r2SCAN with HSE06's shift gives AsSe glass (atomic ratio As:Se = 50:50) (remark: a learned potential made the glass; this method failed a lab check: Tauc gap, between like materials) a computed Tauc optical gap of 1.286 eV.

r2SCAN with HSE06's shift predicts that zirconium tantalum oxide glass (Ta/(Zr+Ta) = 0.35) (remark: a learned potential made the glass) has a computed Tauc optical gap of 4.830 eV and a refractive index (633 nm) of 2.184.

r2SCAN with HSE06's shift gives zirconium tantalum silicon oxide glass (Ta/(Zr+Ta+Si) = 0.33, Si/(Zr+Ta+Si) = 0.31) (remark: a learned potential made the glass) a computed Tauc optical gap of 5.059 eV and a refractive index (633 nm) of 1.927.

r2SCAN with HSE06's shift gives boron silicon zinc phosphorus oxide glass (Si/(B+Si+Zn+P) = 0.29, Zn/(B+Si+Zn+P) = 0.14, P/(B+Si+Zn+P) = 0.07) (remark: a learned potential made the glass) a computed Tauc optical gap of 6.230 eV and a refractive index (633 nm) of 1.510.